Calculated properties

- ZrGa3 [Pm-3m]: r2SCAN+rVV10 magnetic moment 0.00 μB/formula unit
- rhombohedral Rh3Ni2 [#166]: optB86b-vdW (remark: another spin order may be lower) magnetic moment 1.14 μB/formula unit
- monoclinic Ba2SiSe4 [#11]: DFT-r2SCAN magnetic moment 0.00 μB/formula unit
- K3Co2O4 [Cmcm]: PBE+U (remark: another spin order may be lower) magnetic moment 3.00 μB/formula unit
- rhombohedral Zn2InGaO5 [#160]: r2SCANh magnetic moment 0.00 μB/formula unit
- tetragonal CdP2 [#98]: r2SCAN+rVV10 magnetic moment 0.00 μB/formula unit
- triclinic Cs3Ni2AsO2(AsO4)2 [#1]: r2SCAN+U magnetic moment 0.00 μB/formula unit
- Mg4CoFe10O20 [I41/a]: r2SCAN+U magnetic moment 47.00 μB/formula unit
- rhombohedral NbTaCo3Ir [#160]: HSE12 (remark: doubtful: it relaxed to a cell whose proportions differ from the given one's by over 8%; another spin order may be lower) magnetic moment 4.81 μB/formula unit
- monoclinic ScZrCo [#8]: DFT-r2SCAN magnetic moment 0.00 μB/formula unit
- monoclinic Fr2CoO3 [#12]: r2SCAN+U magnetic moment 0.00 μB/formula unit
- triclinic CuMo2O6 [#2]: DFT-r2SCAN magnetic moment 0.00 μB/formula unit
- orthorhombic Eu2Cu2In [#71]: HSE12s (remark: another spin order may be lower) magnetic moment 14.47 μB/formula unit
- orthorhombic Cr3TlB4 [#47]: DFT-PBE (remark: another spin order may be lower) magnetic moment 1.18 μB/formula unit
- monoclinic AgFeCl6 [#10]: r2SCAN+U magnetic moment 0.00 μB/formula unit
- tetragonal LiGaPo2 [#122]: r2SCAN+rVV10 magnetic moment 0.00 μB/formula unit
- rhombohedral NdC3O6H3 [#160]: DFT-HSE06 (remark: other calculations of this phase find no net moment) magnetic moment 3.00 μB/formula unit
- tetragonal ScCr2As2 [#129]: r2SCAN+rVV10 (remark: the magnetic order is undecided) magnetic moment 0.00 μB/formula unit
- cubic Fr2NaNpCl6 [#225]: r2SCAN+rVV10 magnetic moment 4.0 μB/formula unit
- Heusler Co2FeSn [Fm-3m]: rMS-RPBEl magnetic moment 5.98 μB/formula unit
- Fe2Co3Ni3 [P4mm]: DFT-PBEsol (remark: another spin order may be lower) magnetic moment 11.91 μB/formula unit
- orthorhombic CsKAsP2 [#69]: r2SCAN+rVV10 magnetic moment 0.00 μB/formula unit
- Hf4SnC3 [P63/mmc]: DFT-r2SCAN magnetic moment 0.00 μB/formula unit
- Be2As2O7 [P1]: r2SCAN+rVV10 magnetic moment 0.00 μB/formula unit